DFT results

PET-OMat-S (machine-learned potential) predicts that GaAlPSb in Pm has a conventional cell volume of 201.1 Å³ and a number of atoms in the cell of 8.
r²SCAN+SOC gives Li<sub>2</sub>MgSe<sub>4</sub>Sn in I-4 a unit cell volume (Z = 2) of 413.4 Å³.
PBEsol predicts that Ba4Co2Ag2CN in I4/mmm has a conventional cell volume (20 atoms) of 466.0 Å³.
PBEsol gives Ag<sub>2</sub>AuCu<sub>5</sub> in Imma a conventional cell volume of 430.3 Å³ and a number of formula units Z of 4.
r²SCAN+U gives As<sub>2</sub>Mn<sub>3</sub>O<sub>8</sub> in P2<sub>1</sub>/c a volume of the unit cell of 340.3 Å³ and a number of atoms in the cell of 26.
MACE-MPA-0 (machine-learned potential) predicts that MoO<sub>12</sub>Re<sub>2</sub>W in P4mm has a volume of the conventional unit cell of 224.5 Å³, a number of atoms in the cell of 16 and a volume per atom of 14.03 Å³.
PBEsol predicts that O<sub>2</sub>Se in P4<sub>1</sub>2<sub>1</sub>2 has a unit cell volume (Z = 4) of 171.4 Å³.
LDA predicts that PbSe<sub>5</sub>Sn<sub>4</sub> in R-3m has a unit-cell volume (hexagonal axes, Z = 3) of 779.1 Å³ and a volume per atom of 25.97 Å³.
r²SCAN-L gives LaTiP2 in R-3m a unit cell volume (hexagonal axes) of 247.4 Å³ and a number of formula units Z of 3.
PET-OMat-S (machine-learned potential) predicts that Ge<sub>2</sub>HfNi in Pmn2<sub>1</sub> has a cell volume V of 130.6 Å³ and a number of formula units Z of 2.
r²SCAN predicts that Al<sub>5</sub>C<sub>6</sub>Zr in C2/m has a unit cell volume of 247.1 Å³ and a number of atoms in the cell of 24.
r²SCAN predicts that BiInO<sub>8</sub>Ta<sub>2</sub> in I-4 has a unit cell volume (Z = 2) of 298.6 Å³ and a volume per atom of 12.44 Å³.
PET-OMat-S (machine-learned potential) gives Ba<sub>2</sub>Bi<sub>2</sub>Sn in Cmc2<sub>1</sub> a unit cell volume of 835.4 Å³ and a number of atoms in the cell of 20.
GFN1-xTB (tight binding) gives Al<sub>4</sub>AsGaP<sub>4</sub> in R3m a unit cell volume (hexagonal axes, 30 atoms) of 648.8 Å³.
PBEsol predicts that Ga<sub>3</sub>HfNb<sub>3</sub>Ti<sub>3</sub>Zr<sub>2</sub> in Cmm2 has a unit cell volume (24 atoms) of 420.0 Å³ and a volume per atom of 17.50 Å³.
HSE06 predicts that Cu2ZnSnTe3Se in P1 has a unit cell volume of 220.5 Å³ and a number of atoms in the cell of 8.